First-principles data

| Crystal | Functional | Result |
|---|---|---|
| Pnma CaSnO3(010) on P42/nmc HfO2(001) | r²SCAN+rVV10 with HSE06 band edges | barrier height for holes going from CaSnO3 to HfO2 0.50 eV; barrier height for electrons going from HfO2 to CaSnO3 -1.59 eV |
| NaLuS2(10-14)/RuSi(110) heterojunction | r²SCAN+rVV10 with HSE06 band edges | barrier height for holes going from NaLuS2 to RuSi -1.73 eV; barrier height for electrons going from RuSi to NaLuS2 0.820 eV |
| LaYO3(100)/RbMnF3(110) heterojunction | r²SCAN+rVV10 with HSE06 band edges | barrier height for holes going from LaYO3 to RbMnF3 -0.25 eV; barrier height for electrons going from RbMnF3 to LaYO3 0.62 eV |
| Ag2O(110)/Si(110) heterojunction | r²SCAN+rVV10 with HSE06 band edges | barrier height for holes going from Ag2O to Si -0.579 eV; barrier height for electrons going from Si to Ag2O -0.664 eV |